Computed values

Formula	Space group	Functional	Result
sodium tribromide (NaBr$_3$)	P$\bar{1}$, no. 2	r2SCAN+SOC	unit-cell volume 267.3 Å³; number of formula units Z 2
cinnabar (HgS)	P3221	r2SCAN	volume of the unit cell 152.0 Å³; number of atoms in the cell 6